Y2GaInN4 in I-4m2 by PET-MAD-S 1.6 (machine-learned potential) -> cell volume 208.2 Å³, number of atoms in the cell 16